Simulation summary

When a BiClTe/GeBi2Te4 van der Waals heterostructure is calculated with r²SCAN+rVV10, the E_bind is 12.79 meV/Å² and the interfacial distance is 3.664 Å.
When a WSSe/WS2 van der Waals heterostructure is calculated with r²SCAN+rVV10, the E_bind is 18.01 meV/Å², the interfacial distance is 3.519 Å and the interface dipole potential step is -0.042 eV.
We ran r²SCAN+rVV10 on a PtTeSe/MoSTe van der Waals heterostructure (remark: unreliable, as it has next to no gap) and found that its E_bind is 16.7 meV/Å² and its interfacial distance is 3.62 Å.
We ran r²SCAN+rVV10 on a ZrS2/PdSe2 van der Waals heterostructure and found that its E_bind is 14.1 meV/Å², its interfacial distance is 3.21 Å and its interface dipole potential step is 0.142 eV.
When a PtSeS/MoSeTe van der Waals heterostructure is calculated with r²SCAN+rVV10, the E_bind is 16.5 meV/Å², the interfacial distance is 3.59 Å and the interface dipole potential step is 0.279 eV.
We ran r²SCAN+rVV10 on a PtSe2/WS2 van der Waals heterostructure and found that its E_bind is 15.96 meV/Å², its interfacial distance is 3.459 Å and its interface dipole potential step is 0.011 eV.
We ran r²SCAN+rVV10 on a GaGeTe/PtSeS van der Waals heterostructure and found that its E_bind is 13.69 meV/Å², its interfacial distance is 3.588 Å and its interface dipole potential step is -0.229 eV.